Simulation summary

formula & symmetry & theory & result \\
\hline
La$_{4}$RhPtBr$_{2}$ & P2/m & r2SCAN+rVV10 & average atomic basin volume of lanthanum from Bader analysis 24.7 Å³; average atomic basin volume of rhodium from Bader analysis 31.9 Å³; average atomic basin volume of platinum from Bader analysis 34.8 Å³; average atomic basin volume of bromine from Bader analysis 36.6 Å³ \\
ScNbNi$_{2}$Sn$_{2}$ & R3m & r2SCAN meta-GGA & ab-plane hole mass 0.91 m0; m*$_{h}$,∥c 11 m0 \\
Eu$_{3}$GaP$_{3}$ & Cmce & r2SCAN+rVV10 & zz component of the Ga electric-field-gradient tensor in its principal axis system -2.54 ×10²¹ V/m²; EFG asymmetry parameter η at the Ga site 0.61; magnitude of the Ga quadrupole coupling constant 10.5 MHz; highest zero-field quadrupole resonance frequency of the Ga nuclei 5.57 MHz \\
ScPd$_{2}$Cu & P4/mmm & r2SCAN meta-GGA & reflectance at 450 nm 65 %; reflectance at 550 nm 60 %; reflectance at 633 nm 58 %; reflectance at 650 nm 57 % \\
LaAu$_{2}$Zn$_{4}$ & P4$_{2}$/mnm & r2SCAN meta-GGA & La-5d N(E$_{F}$) per eV per La atom 0.78; La-4f N(E$_{F}$) per eV per La atom 0.070; Au-5d N(E$_{F}$) per eV per Au atom 0.043; Zn-3d N(E$_{F}$) per eV per Zn atom 0.005 \\
ZrPt$_{9}$Sn$_{2}$ & P4/mmm & r2SCAN meta-GGA & bare plasma frequency ω$_{pl}$ 1.99 eV; v$_{F}$,rms 2.98 ×10⁵ m/s; product of resistivity and mean free path 39.5 ×10⁻¹⁶ Ω m²; smallest principal plasma frequency 1.73 eV; maximum plasma energy ħω_p 2.11 eV; ρλ product along the best axis 35.6 ×10⁻¹⁶ Ω m² \\
YCu$_{2}$Se$_{3}$ & C2/m & r2SCAN meta-GGA & formation energy -0.94 eV/atom \\
Cm$_{4}$O$_{3}$Br$_{4}$ & Pmm2 & r2SCAN+rVV10 & hull distance 13 meV atom⁻¹; energy of cohesion 5.59 eV/atom; density 9.21 g/cm^3; net magnetic moment 0.00 μB per formula unit; formation energy per atom including spin-orbit coupling -2.736 eV/atom \\